First-principles data

CrRuFeGe [R3m] / DFT (LDA) / highest spin moment of any atom 1.936 μ_B
α-oxygen, at 4.5 GPa / HISS / highest spin moment of any atom 0.660 μ_B
TiMoTaO₆ [P-31c], uniaxial strain ∥ [11-20]: +3%, transverse dimensions constant / DFT-PBEsol / highest spin moment of any atom 2.159 μ_B / strain energy Es 11.20 meV per atom / uniaxial tensile stress (negative in compression) 11.12 GPa
Pb₂Mn₂S₃Te [Pm] / hybrid DFT (HSE06) (remark: not the ground state) / highest spin moment of any atom 4.503 μ_B
IrPdO₄ [Cmmm], biaxial ε∥ = +1.5%, (001) plane / M06-SX / highest spin moment of any atom 0.752 μ_B
Ti3VO8 [Immm], +0.75% biaxial strain in the (100) plane / DFT (r2SCAN) / highest spin moment of any atom 0.970 μ_B / strain energy Es 1.199 meV per atom / average in-plane stress (σxx + σyy)/2 (tensile > 0) 2.795 GPa
Na₂MoF₅ [P4/mmm] / DFT (LDA) (remark: not the ground state) / highest spin moment of any atom 1.946 μ_B
Sc₃CoPt₂ [P4/mmm], at 4 GPa / LDA (VWN) (remark: doubtful) / highest spin moment of any atom 0.272 μ_B
PtMnS₄ [P2/m] / hybrid DFT (HSE06) (remark: not the ground state) / highest spin moment of any atom 3.449 μ_B
manganese hexafluorotitanate [R-3] / hybrid DFT (HSE06) / highest spin moment of any atom 4.641 μ_B
Mn₂CoAl [F-43m], +1% axial strain in the [001] direction / DFT-PBEsol (remark: doubtful) / highest spin moment of any atom 2.414 μ_B / strain energy Es 0.660 meV per atom / uniaxial tensile stress (negative in compression) 1.867 GPa
Cs₂NaVI₆ [P-3m1], under +4.5% shear between [1-100] and [0001] / MS2 (remark: doubtful: the cells may be in different spin or electronic states, so their differences needn't come from the stated change) / highest spin moment of any atom 1.819 μ_B
TiCoCuNi [F-43m], using the TiCoCuAl cell parameters / DFT (r2SCAN) (remark: doubtful) / highest spin moment of any atom 1.720 μ_B
silver ferrite [P6₃/mmc], 90° spiral spin structure / WC / highest spin moment of any atom 0.992 μ_B / ΔE vs. the FM-start solution 8.459 meV per Fe atom
La₂FeAlO₆ [C2/m] / DFT-PBEsol / highest spin moment of any atom 3.957 μ_B
CaNi4O8 [R-3m] / HISS / highest spin moment of any atom 1.744 μ_B
Mg₅MnS₆ [C2/m] / mTASK / highest spin moment of any atom 4.620 μ_B
Fr₂Mn₂BrCl₅ [Amm2] / AM05+U (remark: not the ground state) / highest spin moment of any atom 4.609 μ_B
VS3 [P-1], +4.5% shear strain between [100] and [010] / HSE06+D3(BJ) / highest spin moment of any atom 1.190 μ_B / strain energy Es 3.978 meV per atom / stress in shear 1.697 GPa
trirutile Ta₂VO₆, biaxial ε∥ = +1%, (001) plane / DFT (r2SCAN) (remark: not the ground state) / highest spin moment of any atom 2.452 μ_B / median of the energy distribution of optical transitions 4.155 eV / strain energy Es 2.434 meV per atom / average in-plane stress (σxx + σyy)/2 (tensile > 0) 3.576 GPa
MnSnF₆ [P-1], using the CuSnF₆ cell parameters / DFT-PBEsol / highest spin moment of any atom 4.277 μ_B
(100) Cs₂AuMnBr₆ surface [I4/mmm], 11.6 Å thick / DFT-PBEsol / highest spin moment of any atom 3.726 μ_B
Sr₂RuFeO₆ [C2/m] / HSE12 / highest spin moment of any atom 4.112 μ_B
Rb₂MgMnF₆ [P4/mmm] / DFT-PBEsol (remark: not the ground state) / highest spin moment of any atom 4.126 μ_B
CsVSe₂ [C2/c], AFM stacking of FM (110) layers / DFT (r2SCAN) / highest spin moment of any atom 1.186 μ_B
manganese telluride [P6₃/mmc] / DFT (r2SCAN) / highest spin moment of any atom 4.134 μ_B; vs observed: ordered moment = 5 μB (NiAs type, for Mn)
SrCu₂BiF₈ [P-1] / TM / highest spin moment of any atom 0.425 μ_B
MoZrTi₂O₈ [P422], at 3 GPa / DFT (r2SCAN) / highest spin moment of any atom 1.655 μ_B
γ-MnS [P63mc], spins 90° spiral / DFT-PBEsol / highest spin moment of any atom 4.209 μ_B / relative total energy (ferromagnetic start = 0) -121.8 meV per Mn atom; vs observed: MnS (wurtzite, P63mc): ordered moment = 5 μB (for Mn)
Pb₄SSe₃ [Pmm2], point defect V_Pb⁰ (site 1 of 3), 32-site supercell / r2SCAN+rVV10 / highest spin moment of any atom 0.003 μ_B
CrTi₂SiC₄ [P3m1] / DFT (r2SCAN) / highest spin moment of any atom 2.149 μ_B
GdYSc₂O₆ [Pmn2₁] / SCAN+rVV10 / highest spin moment of any atom 6.836 μ_B